At the r²SCAN+rVV10 shifted to the HSE06 gap level, orthorhombic Cs₂KAlBi₂ (Ibam) shows a calculated optical absorption onset relative to Eg of 0.32 eV, a threshold energy for direct absorption of 10 per micrometer of 1.89 eV, an α at 589 nm (direct transitions only) of 18 per μm and an ideal solar cell efficiency for a 0.5 μm thick absorber with direct absorption only of 23.1 %.
According to PBEsol, Hf replacing vanadium (Hf_V) in tetragonal Ta₂VSi₂ (P4/mbm) (sublattice concentration 1/6) has a density of states within about 0.4 eV of the Fermi energy of 0.623 states/eV per atom.